PuPtBa$_{2}$O$_{6}$ (space group C2/m, No. 12); r²SCAN; m$_{e}$* 2.10 m_0
Bi$_{2}$LaCs$_{3}$S$_{6}$ (space group C2/m, No. 12); r2SCAN+rVV10; m$_{e}$* 0.81 m_0
GdS$_{3}$H$_{3}$ (space group P6$_{3}$/m, No. 176); r²SCAN; m$_{e}$* 14.00 m_0
ScS$_{2}$H (space group Cmc2$_{1}$, No. 36); r2SCAN+rVV10; m$_{e}$* 1.00 m_0
Ca$_{4}$GeTe$_{5}$ (space group I4, No. 79); TASK (remark: doubtful); m$_{e}$* 0.31 m_0
ZnAl2SnN4 (space group Pm); r²SCAN; m$_{e}$* 0.20 m_0
C$_{18}$H$_{16}$N$_{6}$ (space group P2$_{1}$/c, No. 14); r2SCAN+rVV10; m$_{e}$* 8.70 m_0
Tl2Mg3Cl8 (space group C2/m); r2SCAN+rVV10; m$_{e}$* 1.90 m_0
C$_{11}$H$_{8}$Br$_{3}$O$_{7}$Re (space group P$\bar{1}$, No. 2); r2SCAN+rVV10; m$_{e}$* 23.00 m_0
BeMgSe$_{2}$ (space group Cm, No. 8); r²SCAN; m$_{e}$* 0.45 m_0
OsBr$_{5}$Cl (space group P$\bar{1}$, No. 2); r2SCAN+rVV10; m$_{e}$* 2.90 m_0
SnZr$_{2}$S$_{6}$ (space group P$\bar{3}$m1, No. 164); HSE06+D3; m$_{e}$* 0.58 m_0
simmonsite (AlLiNa$_{2}$F$_{6}$); r²SCAN; m$_{e}$* 0.60 m_0
C$_{15}$H$_{18}$O$_{3}$ (space group C2, No. 5); r2SCAN+rVV10; m$_{e}$* 3.70 m_0
TiAg$_{3}$F$_{9}$ (space group Cc, No. 9); r²SCAN; m$_{e}$* 7.40 m_0
HoDyNa$_{2}$Te$_{4}$ (space group P2/m, No. 10); r2SCAN+rVV10; m$_{e}$* 0.45 m_0